{"formula": "Pb4PtO6", "sg": "R-3c, no. 167", "xc": "GGA-PBE", "conventional cell volume (hexagonal axes) [Å³]": 1131, "number of formula units Z": 6}
{"formula": "Li4H(NH2)3", "sg": "P1, no. 1", "xc": "HSE", "cell volume V [Å³]": 118.2, "number of formula units Z": 1, "volume per atom [Å³]": 8.440}
{"formula": "B1 lithium hydride", "xc": "GGA-PBE", "conventional cell volume (Z = 4) [Å³]": 64.94}
{"formula": "InB7P8", "sg": "Pmm2", "xc": "r2SCAN+D3(BJ)", "unit-cell volume (Z = 1) [Å³]": 274.4}
{"formula": "Ca4LaYN4", "sg": "P2/m, no. 10", "xc": "HSE12s", "volume of the conventional unit cell [Å³]": 211.0, "number of formula units Z": 1}
{"formula": "WReC2", "sg": "P63/mmc", "xc": "r²SCAN", "volume of the conventional unit cell [Å³]": 81.60, "number of formula units Z": 2}
{"formula": "rock-salt rubidium fluoride", "xc": "r2SCANh", "cell volume (Z = 4) [Å³]": 177.8}
{"formula": "(PBrCl2)(PCl5)", "sg": "P1, no. 1", "xc": "r2SCAN+D4", "unit cell volume [Å³]": 307.2, "number of formula units Z": 1}